Computed values

RhSr2Si3 [Fmmm] was studied in r2SCAN, where its unscreened plasma energy of free electrons equals 3.56 eV, its least unscreened plasma energy over polarisations equals 0.97 eV, its lowest plasmon equals 12.95 eV, its plasmonic quality −ε1/ε2 at 633 nm equals 0.17 and its sunlight absorbed by an opaque piece equals 49 %.
Within r2SCAN, DyRuGa3 [Pm-3m] is found to have a unscreened plasma energy of free electrons of 3.52 eV, a lowest plasmon of 16.10 eV, a sunlight absorbed by an opaque piece of 46 %, a daylight through a 10 nm film of 20 % and a mean interband ε2 from 800 to 2500 nm of 23.
Within r2SCAN, TiTaInC [P-3m1] is found to have a unscreened plasma energy of free electrons of 2.88 eV, a least unscreened plasma energy over polarisations of 1.35 eV, a lowest plasmon of 16.63 eV, a sunlight absorbed by an opaque piece of 47 %, a daylight through a 10 nm film of 25 % and a width of hyperbolic range of 0.00 eV.
BiPdTi [I4/mmm] was studied in r2SCAN, where its unscreened plasma energy of free electrons equals 5.34 eV, its least unscreened plasma energy over polarisations equals 2.84 eV, its lowest plasmon equals 13.63 eV, its sunlight absorbed by an opaque piece equals 40 %, its daylight through a 10 nm film equals 29 % and its width of hyperbolic range equals 0.00 eV.